[r²SCAN] monoclinic O14P2Pb2Te2Zn3 in P21/c, no. 14: elastic modulus c44 = 23.2 GPa, elastic modulus c55 = 31.5 GPa, elastic modulus c66 = 43.6 GPa, elastic modulus c15 = 6.1 GPa, elastic modulus c25 = 3.5 GPa, elastic modulus c35 = 2.0 GPa
[r2SCAN+rVV10] tetragonal Co2SnTeTi2 in I-42d, no. 122: elastic shear modulus = 82 GPa, Young's modulus (Y) = 210 GPa
[r2SCAN with HSE06 band edges] triclinic Bi25GaO39 in P1, no. 1, Mg_Ga, at the allowed chemical potentials that minimize its formation energy (remark: further charges may be stable): formation energy at the VBM for charge state +1 = 1.27 eV, formation energy at the VBM for charge state -1 = 2.48 eV
[r²SCAN] η-Ni3Ti: room-temperature resistivity = 24 μΩ cm
[r²SCAN] monoclinic O5TeW in Cc, no. 9: calculated electronic band gap E_g in the nonpolar reference state = 1.63 eV
[r2SCAN+rVV10] tetragonal Hg2S4Si in I-42m, no. 121: ratio of bulk modulus to shear modulus = 2.86, longitudinal wave velocity = 3.23 km/s, S-wave velocity V_S = 1.57 km/s, mean sound velocity v_m = 1.77 km/s, Debye temperature T_D = 182 K, minimal lattice thermal conductivity (k_min) = 0.42 W/(m K)
[rVV10] monoclinic CoNi2Ru2 in C2/m, no. 12: DOS near E_F (about ±0.4 eV) = 1.340 states/eV per atom, spin polarization around the Fermi energy = -30.87 %, max. atomic spin moment m_s = 1.687 Bohr magnetons
[r²SCAN] 4H-SZn in P63mc, no. 186, uniaxial strain ∥ [11-20]: +2%: lowest zone-centre optic mode frequency (negative when imaginary) = 56.39 cm^-1, average ε_∞ = 5.412, directionally averaged long-wavelength refractive index = 2.326 [observed: unstrained SZn (phase not stated): refractive index = 2.356 (298 K); unstrained SZn (zincblende, F-43m): electronic permittivity = 5.07]